We ran SevenNet-0 (machine-learned potential) on Ag2 Ba1 S2 Se1 Si1 Te1 (Cm, no. 8) (remark: doubtful: the cell and its end members may not have kept one structure) and found that its mixing energy relative to BaAg2SiS3Se and BaAg2SiTe3Se in the Cm structure is 6.383 meV per atom.